Simulation summary

compound	symmetry	system	functional	result	experimental value
Na2MnI2Cl2	C2/m	-	r²SCAN+U+rVV10	EFG tensor eigenvalue Vzz for Cl 6.90 ×10²¹ V/m²; EFG asymmetry (Cl) 0.07; magnitude of CQ(Cl) 13.6 MHz; highest Cl NQR frequency 6.82 MHz	-
orthorhombic Mg2GeSiN4	Pmn21, #31	O-on-N substitution (O_N), 2a (0, 0.64, 0.65)	r²SCAN with HSE06 band edges	no. of unpaired electrons for defect charge +1 0.00; no. of unpaired electrons for defect charge 0 1; no. of unpaired electrons for defect charge -1 0.00	-
fcc iridium	-	-	GGA-PBEsol	single-crystal elastic constant C44 285.6 GPa; polycrystalline Poisson's ratio ν (Hill average) 0.243; longitudinal sound velocity vl (polycrystalline) 5.619 km s⁻¹; polycrystalline shear wave velocity 3.275 km s⁻¹; θD^el 447.9 K	C44 256 GPa (fcc, 298 K), Poisson's ratio 0.2495 (cubic, 298 K), longitudinal speed of sound 5380 m/s (fcc, 293 K), transverse speed of sound 3050 m/s, or 3.05 km/s (fcc), Debye temperature 420 K (cubic)
Na2BaVSe4	I-42m	-	r²SCAN+rVV10	EFG tensor eigenvalue Vzz for Na 1.62 ×10²¹ V/m²; EFG asymmetry (Na) 0.00; magnitude of CQ(Na) 4.08 MHz; highest Na NQR frequency 2.04 MHz; EFG tensor eigenvalue Vzz for Ba -5.97 ×10²¹ V/m²; EFG asymmetry (Ba) 0.00	-